Simulation summary

* Na2CaCl4 [I-42d]: r2SCAN+rVV10 density 2.39 g/cm³, energy above competing phases 31 meV/atom, cohesive energy 3.79 eV/atom
* GeF4 [I41/amd]: r2SCAN+rVV10 density 3.25 g/cm³, cohesive energy 4.02 eV/atom [experiment: GeF4 (I-43m): density = 3.148 g/cm³ (solid)]
* PtIrYSi<sub>2</sub> [#129]: DFT-PBE density 10.39 g/cm³, cohesive energy 6.35 eV/atom, states at Fermi level 0.31 per eV per atom
* VLiF<sub>3</sub> [#161]: r2SCAN+U density 3.51 g/cm³, energy above competing phases 23 meV/atom
* Nb<sub>3</sub>TaO<sub>6</sub> [#148]: DFT-r2SCAN density 6.75 g/cm³, energy above competing phases -28 meV/atom, cohesive energy 7.07 eV/atom
* SnGeO<sub>4</sub> [#13]: DFT-r2SCAN density 6.77 g/cm³, energy above competing phases 35 meV/atom, cohesive energy 4.89 eV/atom
* Pb2ZrRuO6 [I4/m]: DFT-PBE density 8.648 g/cm³, mean distance to the nearest neighbour 2.146 Å, lattice constant a 5.736 Å, lattice constant c 8.202 Å, mean distance from the Pb site to its 12 nearest neighbours 2.884 Å
* InCuRb<sub>2</sub>Br<sub>6</sub> [#87]: r2SCAN+rVV10 density 4.64 g/cm³, cohesive energy 3.02 eV/atom